Calculated properties

Crystal  Symmetry  Method  Result
WAs  P6_3mc  r2SCAN  volume of the unit cell (Z = 2) 69.79 Å³
NOClF4  I4/m  r2SCAN+D4  volume of the unit cell (Z = 4) 389.2 Å³; volume per atom 13.90 Å³
PtMoS2Te2  P3m1  r2SCAN+rVV10  volume of the unit cell 138.8 Å³; number of formula units Z 1
TiSiO4  F222  PBE  volume of the unit cell (48 atoms) 814.0 Å³
Al3In  Pmmm  PBE  volume of the unit cell 78.42 Å³; number of formula units Z 1
Ga26Na8N25  P3m1  r2SCAN  volume of the unit cell (Z = 1) 816.6 Å³; volume per atom 13.84 Å³
NiRuWTi  F-43m  PBE  volume of the unit cell (16 atoms) 229.1 Å³
Li10GeP2S12  P4_2mc  PBEsol  volume of the unit cell (50 atoms) 938.0 Å³
AlGaIn2Sb4  P3m1  MACE-MPA-0 (machine-learned potential)  volume of the unit cell 262.7 Å³; number of formula units Z 1
Zn2HgMgS4  I-42m  PET-OMat-S (machine-learned potential)  volume of the unit cell 359.1 Å³; number of formula units Z 2
Pd2PtAu7Ag  Cm  PBEsol  volume of the unit cell 362.2 Å³; number of formula units Z 2
Hg4CdMg2S7  R3m  PBEsol  volume of the unit cell (hexagonal axes, 42 atoms) 1027 Å³
Ni16Zr3Lu5As12  P-62m  r2SCAN  volume of the unit cell 533.5 Å³; number of formula units Z 1
C5H4N2O3S2  P-1  r2SCAN+rVV10  volume of the unit cell 340.8 Å³; number of atoms in the cell 32; volume per atom 10.65 Å³
Hf2ZrC2  R-3m  HSE06  volume of the unit cell (hexagonal axes) 227.7 Å³; number of formula units Z 3
Nb2Ge  Cmce  r2SCAN  volume of the unit cell 413.8 Å³; number of formula units Z 8; volume per atom 17.24 Å³
ErOI  P4/nmm  optB86b-vdW  volume of the unit cell 137.9 Å³; number of formula units Z 2
AgNb2  I4/mmm  LAK  volume of the unit cell 115.0 Å³; number of formula units Z 2; volume per atom 19.17 Å³
Ba2GeO4  I4/mmm  MACE-MPA-0 (machine-learned potential)  volume of the unit cell 216.2 Å³; number of atoms in the cell 14
MgZnO2  Pmc21  rigid-ion Morse (force field)  volume of the unit cell 94.79 Å³; number of formula units Z 2
WMoSb3  Cm  PBEsol  volume of the unit cell 414.9 Å³; number of atoms in the cell 20
AlZnPTe  R3m  PET-OMat-S (machine-learned potential)  volume of the unit cell (hexagonal axes) 296.1 Å³; number of atoms in the cell 12
VTi2S4Te2  P3m1  rev-vdW-DF2  volume of the unit cell 191.8 Å³; number of formula units Z 1; volume per atom 21.31 Å³
Nb4SiTe4  Pbam  r2SCAN+rVV10  volume of the unit cell (36 atoms) 946.1 Å³; volume per atom 26.28 Å³